According to hybrid DFT (HSE06), FeZrBr6 (C2/c) has a largest magnitude of the magnetisation integrated over one Fe-centred atomic sphere of 3.64 Bohr magnetons.

According to r²SCAN + spin-orbit coupling, conduction electrons in K3Ta3O6(BO3)2 (P-62m) has a maximum power factor per unit relaxation time (PF/τ) for Seebeck magnitudes ≥ 100 μV/K at 300 K of 3.6 ×10¹⁰ W/(m K² s).